hexagonal TiB2 (10-12)/monoclinic NbAs2 (20-1) interface | r2SCAN+rVV10 | separation work 3.18 J/m^2 | shortest interatomic distance across the interface 2.08 Å | Φ(TiB2) − Φ(NbAs2) -1.63 eV
InOTi3 (space group Cmcm, #63) | DFT-r2SCAN | rms displacement of O along the a axis at 298 K 0.067 Å | rms vibrational amplitude of O in the b direction at 298 K 0.074 Å | √⟨u_c²⟩ of O at 298 K 0.080 Å
AuFeSb4 (space group P2/m, #10), +1.5% biaxial strain parallel to (001) | DFT-PBEsol | average DOS within approximately ±0.2 eV of the Fermi level 0.535 states/eV per atom | strain energy 5.694 meV atom⁻¹ | average in-plane normal stress (+ tensile, − compressive) 2.636 GPa
Ba4Sb3 (space group I-43d) | DFT-r2SCAN | cell length a 10.52 Å
Ag7Nb(SO4)6 (space group R-3) | DFT-r2SCAN | modulus of rigidity 13.7 GPa | Young's modulus E 37.6 GPa | Poisson's coefficient ν 0.37 | mass density 4.56 g/cm^3 | bulk modulus B 46.4 GPa | universal elastic anisotropy (AU) 1.0
Zn5TeSe4 (space group I-4m2), Zn vacancy, site 4e at 0 0 0.19, in the growth that favours it most | r2SCAN with HSE06 band edges (remark: further charges may be stable) | defect formation energy at mid-gap 0.91 eV
Ce2N6NdTb3 (space group C2/m, #12) | DFT-HSE06 (remark: 4f levels left out) | calculated VBM–CBM gap 0.00 eV
zinc-blende gallium mononitride | PET-OMat-S (machine-learned potential) | Tr(κL)/3 at 300 K 194.4 W m-1 K-1 | average lattice thermal conductivity of the isotopically pure crystal at 300 K 277.7 W m-1 K-1 [observed: GaN (wurtzite, P63mc): thermal conductivity 2 W/(cm K)]
HfSiO4 (100) (zircon type)/Rh (111) interface | r2SCAN+rVV10 (remark: this method failed a lab check: a work of adhesion's change between two substrates) | ideal work of separation (W_sep) 1.09 J/m^2 | work of adhesion (limited to the metal's work of cohesion) 1.09 J/m^2 | wetting angle θ 126 °
I6Mn2V (space group C2/m, #12) | r2SCAN+U+rVV10 | E_f -0.82 eV per atom
MnSi2Y (space group Cmcm, #63) | DFT-r2SCAN | modulus of rigidity 79.1 GPa | Young's modulus E 195 GPa | Poisson's coefficient ν 0.23 | mass density 4.94 g/cm^3 | bulk modulus B 120 GPa | universal elastic anisotropy (AU) 0.36
Cu2Rb2S4Ti (space group P4_2/mcm, #132), N incorporated on the S sublattice, growth conditions most conducive to defect formation | r2SCAN with HSE06 band edges | defect formation energy ΔHD,q (q = +1, EF = EV) 2.14 eV | defect formation energy ΔHD,q (q = 0, EF = EV) 2.50 eV | defect formation energy ΔHD,q (q = -1, EF = EV) 3.73 eV